Simulation summary

Q: What does r2SCAN meta-GGA give for Hf3Ti2Ga3 in P63/mcm?
A: The net moment per formula unit is 1.7 μB.

Task: estimate the HSE06 hybrid DFT result for TlAlO2 in R32, no. 155.
Answer: magnetic moment 0.00 μB/formula unit

Q: What does r²SCAN+rVV10 give for Fe3Rh5 in P4/mmm, no. 123 (remark: other calculations of this phase find no net moment)?
A: The total spin moment is 10.14 μB/formula unit.

Task: estimate the HSE06 hybrid DFT result for Mg5MnS6 in C2/m, no. 12 (remark: other calculations of this phase find no net moment).
Answer: total magnetic moment 5.00 μB per formula unit

Task: estimate the r²SCAN+rVV10 result for EuAuSb in P63/mmc, no. 194.
Answer: magnetic moment 7.0 μB per formula unit

Task: estimate the r2SCAN meta-GGA result for Si7As in P-43m, no. 215.
Answer: total magnetic moment 0.00 μB per formula unit

Task: estimate the r2SCAN meta-GGA result for La4SnTe3 in Cmmm, no. 65.
Answer: total magnetic moment 0.00 μB per formula unit

Q: What does r²SCAN+D3 give for MgF2·3H2O in C2/m, no. 12?
A: The magnetic moment is 0.00 μB per formula unit.

Q: What does r2SCAN meta-GGA give for Ni2RhSb in C2/m, no. 12?
A: The magnetic moment per formula unit is 0.00 μB.

Task: estimate the r²SCAN+rVV10 result for CrSe2 in P-3m1, no. 164.
Answer: magnetic moment per formula unit 2.3 μB

Q: What does DFT (PBEsol) give for MgCdCr4Se8 in F-43m, no. 216?
A: The total magnetic moment is 12.00 μB per formula unit.

Task: estimate the PBE+U result for FeCrO4 in I41md, no. 109.
Answer: net magnetic moment 2.00 μB/formula unit

Q: What does r²SCAN+rVV10 give for RhSiSb in C2/m, no. 12?
A: The net magnetic moment is 0.00 μB/formula unit.

Q: What does r²SCANh give for BaSrZr2SeS5 in Pmc21, no. 26?
A: The net moment per formula unit is 0.00 μB.

Task: estimate the DFT (PBEsol) result for In2VCS in P-6m2 (remark: another spin order may be lower).
Answer: magnetic moment per formula unit 0.53 μB

Q: What does r2SCAN meta-GGA give for KScSe2 in R-3m?
A: The total spin moment per formula unit is 0.00 μB.

Task: estimate the r²SCAN+rVV10 result for Sr4PdSe3 in Cmcm.
Answer: net magnetic moment 0.00 μB/formula unit

Q: What does DFT-LDA give for CaCoNiGe2 in I-4m2, no. 119?
A: The net moment is 0.00 μB/formula unit.

Q: What does LDA (VWN) give for MnS2 in Fd-3m, no. 227?
A: The magnetic moment per formula unit is 2.85 μB.

Q: What does r2SCAN meta-GGA give for Zr4CoP in P4/mcc, no. 124 (remark: the magnetic order is undecided)?
A: The net moment per formula unit is 0.1 μB.

Task: estimate the r2SCAN meta-GGA result for Nd3BaN in Pm-3m, no. 221 (remark: another spin order may be lower).
Answer: total magnetic moment per formula unit 12.29 μB

Q: What does r²SCANh give for Ag7HgZrTa7O24 in R3, no. 146?
A: The magnetic moment is 0.00 μB per formula unit.

Task: estimate the DFT (PBE) result for Nd2Co2SiC in Immm, no. 71 (remark: 4f moments left out).
Answer: total spin moment 0.00 μB per formula unit

Q: What does r²SCAN0 give for RbLi2F3 in I4/mmm, no. 139?
A: The magnetic moment per formula unit is 0.00 μB.

Q: What does PW91 give for VTaO4 in Cmmm, no. 65 (remark: other calculations of this phase find no net moment)?
A: The magnetic moment per formula unit is 2.00 μB.

Task: estimate the DFT (PBE) result for SrIn2As2 in P63/mmc, no. 194.
Answer: total magnetic moment 0.00 μB/formula unit

Task: estimate the r2SCAN meta-GGA result for Pt2Si3 in P-6m2, no. 187.
Answer: total spin moment 0.00 μB/formula unit

Q: What does r2SCAN meta-GGA give for Na4Al3Si3O12Cl in P63, no. 173?
A: The total spin moment is 0.00 μB/formula unit.

Q: What does r2SCAN meta-GGA give for CoPd2Ni in R3m, no. 160 (remark: another spin order may be lower)?
A: The magnetic moment is 3.47 μB per formula unit.

Q: What does r²SCAN+rVV10 give for NaAsF6 in Fm-3m, no. 225?
A: The net moment m per formula unit is 0.00 μB.

Q: What does r²SCAN+rVV10 give for CsSc(SeO3)2 in P63mc, no. 186?
A: The total spin moment is 0.00 μB/formula unit.

Task: estimate the r²SCAN+rVV10 result for GaZrTe in P4/nmm.
Answer: net magnetic moment 0.00 μB per formula unit